Computed values

r2SCAN meta-GGA predicts that HfInMnS3 (Cmcm) has a magnitude of e²qQ/h at the In site of 148 MHz, a highest In NQR frequency of 23.8 MHz, a zz component of the Hf electric-field-gradient tensor in its principal axis system of 8.77 ×10²¹ V/m², an asymmetry parameter of the electric field gradient at Hf of 0.17, a magnitude of e²qQ/h at the Hf site of 714 MHz and a highest Hf NQR frequency of 153 MHz. r2SCAN meta-GGA predicts that TlNaRb2F6 (C2/m) has a magnitude of e²qQ/h at the Na site of 0.127 MHz, a highest Na NQR frequency of 0.064 MHz, a zz component of the Tl electric-field-gradient tensor in its principal axis system of 0.47 ×10²¹ V/m² and an asymmetry parameter of the electric field gradient at Tl of 0.50. r2SCAN+rVV10 gives C2H6NO4RbS2 (P21/c) a magnitude of e²qQ/h at the N site of 4.19 MHz and a highest N NQR frequency of 3.92 MHz. r2SCAN+U predicts that WGdSr2O6 (C2/m) has a magnitude of e²qQ/h at the Gd site of 276 MHz, a highest Gd NQR frequency of 158 MHz, a zz component of the W electric-field-gradient tensor in its principal axis system of 9.74 ×10²¹ V/m² and an asymmetry parameter of the electric field gradient at W of 0.37. r2SCAN meta-GGA predicts that Y3CuAl3Ge2 (P-62m) has a magnitude of e²qQ/h at the Ge site of 47.5 MHz and a highest Ge NQR frequency of 7.91 MHz. r2SCAN meta-GGA predicts that ZrEuSe3 (Pnma) has a magnitude of e²qQ/h at the Zr site of 15.8 MHz and a highest Zr NQR frequency of 4.61 MHz. r2SCAN+U gives CuCaF4 (Pnc2) a magnitude of e²qQ/h at the Cu site of 132 MHz and a highest Cu NQR frequency of 67.4 MHz. r2SCAN meta-GGA gives ZrNbSi (I4/mmm) a magnitude of e²qQ/h at the Nb site of 29.1 MHz, a highest Nb NQR frequency of 4.79 MHz, a zz component of the Si electric-field-gradient tensor in its principal axis system of -0.92 ×10²¹ V/m² and an asymmetry parameter of the electric field gradient at Si of 0.00. r2SCAN meta-GGA gives SbO2F (C2/c) a magnitude of e²qQ/h at the O site of 9.01 MHz, a highest O NQR frequency of 2.56 MHz, a zz component of the F electric-field-gradient tensor in its principal axis system of 15.9 ×10²¹ V/m² and an asymmetry parameter of the electric field gradient at F of 0.21. r2SCAN+rVV10 gives BiSc3Sb2 (Immm) a magnitude of e²qQ/h at the Sb site of 9.70 MHz and a highest Sb NQR frequency of 2.91 MHz. r2SCAN meta-GGA gives InIrSr2N (P4/mmm) a magnitude of e²qQ/h at the In site of 69.9 MHz, a highest In NQR frequency of 11.6 MHz, a zz component of the N electric-field-gradient tensor in its principal axis system of -4.60 ×10²¹ V/m², an asymmetry parameter of the electric field gradient at N of 0.00, a magnitude of e²qQ/h at the N site of 2.28 MHz and a highest N NQR frequency of 1.71 MHz. r2SCAN meta-GGA gives PdCaAs (Pnma) a magnitude of e²qQ/h at the As site of 53.6 MHz and a highest As NQR frequency of 27.3 MHz. r2SCAN meta-GGA gives NiCuSe3 (C2/m) a magnitude of e²qQ/h at the Ni site of 5.79 MHz and a highest Ni NQR frequency of 3.04 MHz. r2SCAN meta-GGA gives PdNi3TiZrHfAs4 (Pm) a magnitude of e²qQ/h at the Zr site of 16.0 MHz, a highest Zr NQR frequency of 4.78 MHz, a zz component of the Ti electric-field-gradient tensor in its principal axis system of -1.51 ×10²¹ V/m², an asymmetry parameter of the electric field gradient at Ti of 0.75, a magnitude of e²qQ/h at the Ti site of 9.05 MHz and a highest Ti NQR frequency of 1.82 MHz. r2SCAN meta-GGA gives NaPr2(SO4)2F3 (C2/c) a magnitude of e²qQ/h at the S site of 1.38 MHz and a highest S NQR frequency of 0.774 MHz. r2SCAN meta-GGA predicts that CoMgSi3 (Cmmm) has a magnitude of e²qQ/h at the Co site of 29.2 MHz and a highest Co NQR frequency of 6.22 MHz.